Calculated properties

Compound	Symmetry	System	Theory	Remark	Result
ordered InSb0.25As0.75	P-43m, cubic	-	r²SCAN+rVV10	-	mean on-site interatomic force constant (IFC) for In 123 N/m; mean on-site interatomic force constant (IFC) for Sb 152 N/m; mean on-site interatomic force constant (IFC) for As 141 N/m
Cu2Mn3GaO8 (copper manganese gallium oxide)	P4_32_12, tetragonal	-	r²SCAN+rVV10	-	bulk modulus K 180 GPa
CsCl-type VMn	-	j: 0.95, double counting: fixed, bands: pbesol, kelvin: 600	PBEsol+DMFT at 600 K with J = 0.95 eV and a fixed double counting, paramagnetic	-	PM-state E_gap (DMFT) 0.0 eV; DFT+DMFT mass enhancement factor 1.78; Sommerfeld coefficient γ per formula unit from DMFT 6.1 mJ/(mol K²); largest dynamically screened local magnetic moment along a single axis in the paramagnetic phase (DMFT) 0.68 Bohr magnetons; maximum DMFT instantaneous local moment √⟨m_z²⟩ 2.32 Bohr magnetons
La3Cu3Bi4	I-43d	self-trapped hole	r²SCAN+rVV10	no self-trapped carrier was found	self-trapping energy EST 0.00 eV
Na3AlP2	Ibam	electrons	r²SCAN + SOC	-	highest power factor normalised by the relaxation time at room temperature with a Seebeck coefficient of magnitude no less than 100 microvolts per K 7.9 ×10¹⁰ W/(m K² s)
murdochite-type Ni6MnO8	-	O_i	DFT-PBEsol	-	binding energy Eb of one inserted O atom -1.52 eV; effective volume of one added oxygen atom 9.6 Å3; change in the cell's net magnetic moment due to a single oxygen interstitial 0.00 Bohr magnetons; absolute value of the volume change upon addition of a single oxygen atom 9.64 Å3
Fr3IBr2	P-3m1	-	r²SCAN+rVV10	-	ΔHf -1.85 eV atom⁻¹
Mg2Ge(110)/CuInS2(110) stack	-	-	r²SCAN+rVV10 with HSE06 band edges	-	valence band step from the substrate to the film 0.928 eV; conduction band step from the substrate to the film 0.161 eV